Simulation summary

| Crystal | Space group | Functional | Result |
|---|---|---|---|
| ScRh$_4$CuIn$_2$ | P4/mmm, #123 | r²SCAN | field gradient Vzz (Cu) 0.65 ×10²¹ V/m²; field gradient's asymmetry (Cu) 0.00; quadrupole coupling size (Cu) 3.45 MHz; highest NQR line (Cu) 1.72 MHz |
| HfPdCuSi$_2$ | I-4m2, #119 | r²SCAN | field gradient Vzz (Hf) 6.13 ×10²¹ V/m²; field gradient's asymmetry (Hf) 0.00; quadrupole coupling size (Hf) 499 MHz; highest NQR line (Hf) 107 MHz; field gradient Vzz (Cu) 1.64 ×10²¹ V/m²; field gradient's asymmetry (Cu) 0.00 |
| HfFe6Ge6 | P6/mmm | r²SCAN | field gradient Vzz (Hf) -7.76 ×10²¹ V/m²; field gradient's asymmetry (Hf) 0.00; quadrupole coupling size (Hf) 632 MHz; highest NQR line (Hf) 135 MHz; field gradient Vzz (Fe) -3.18 ×10²¹ V/m²; field gradient's asymmetry (Fe) 0.81 |
| C$_{20}$H$_{10}$La$_2$O$_{18}$ | P-1, #2 | r²SCAN+rVV10 | field gradient Vzz (La) 7.74 ×10²¹ V/m²; field gradient's asymmetry (La) 0.31; quadrupole coupling size (La) 38.6 MHz; highest NQR line (La) 8.18 MHz |
| NaLi$_2$YBi$_2$ | P-3m1, #164 | r²SCAN | field gradient Vzz (Na) -0.19 ×10²¹ V/m²; field gradient's asymmetry (Na) 0.00; quadrupole coupling size (Na) 0.477 MHz; highest NQR line (Na) 0.238 MHz; field gradient Vzz (Li) 0.048 ×10²¹ V/m²; field gradient's asymmetry (Li) 0.00 |
| Y$_3$Co$_4$Si$_4$ | I-43m, #217 | r²SCAN | field gradient Vzz (Y) -18.2 ×10²¹ V/m²; field gradient's asymmetry (Y) 0.00; field gradient Vzz (Co) -0.14 ×10²¹ V/m²; field gradient's asymmetry (Co) 0.00; quadrupole coupling size (Co) 1.41 MHz; highest NQR line (Co) 0.303 MHz |
| Cs$_2$ZnBiH | P2$_1$/m, #11 | r²SCAN+rVV10 | field gradient Vzz (Zn) 14.7 ×10²¹ V/m²; field gradient's asymmetry (Zn) 0.17; quadrupole coupling size (Zn) 43.3 MHz; highest NQR line (Zn) 12.9 MHz; field gradient Vzz (Bi) 28.3 ×10²¹ V/m²; field gradient's asymmetry (Bi) 0.55 |
| WNiRhIr | I-4m2, #119 | r²SCAN | field gradient Vzz (Rh) 2.19 ×10²¹ V/m²; field gradient's asymmetry (Rh) 0.00 |